L21 Pd2TiIn | DFT-r2SCAN | formation energy per atom -0.6 eV atom⁻¹
CsNbS2 (cesium niobium sulfide) (P-6m2, hexagonal) | PET-MAD-S 1.6 (machine-learned potential) | formation energy per atom -1.3 eV atom⁻¹
HfTe4 (hafnium telluride) (P4/nbm, tetragonal) | r2SCAN+rVV10 | formation energy per atom -0.5 eV atom⁻¹
Sr2RhAl intermetallic (R3m, rhombohedral) | DFT-PBEsol | formation energy per atom -0.4 eV atom⁻¹
LuAlCl6 (lutetium aluminum chloride) (C2, monoclinic) | r2SCAN+D3(BJ)-ATM+SOC | formation energy per atom -2.2 eV atom⁻¹
Ag2ZnSiSe2S2 (C2, monoclinic) | DFT-HSE06 | formation energy per atom -0.5 eV atom⁻¹
ordered Mg0.5Hg0.5O (R-3m, rhombohedral) | DFT-r2SCAN | formation energy per atom -1.7 eV atom⁻¹
Li5In4 intermetallic (P-3m1, trigonal) | DFT-r2SCAN | formation energy per atom -0.4 eV atom⁻¹
TaIr3Al2 intermetallic (P4/mmm, tetragonal) | DFT-r2SCAN | formation energy per atom -1.0 eV atom⁻¹
ZrTe (zirconium telluride) (P4/nmm, tetragonal), 2D slab, layer number N = 1 | vdW-DF3-opt2 | formation energy per atom -0.8 eV atom⁻¹
MgCd2MnTe4 (magnesium cadmium manganese telluride) (Pmm2, orthorhombic) | r2SCAN+rVV10 | formation energy per atom -0.6 eV atom⁻¹
FePdPt14 intermetallic (Amm2, orthorhombic) | DFT-r2SCAN | formation energy per atom -0.1 eV atom⁻¹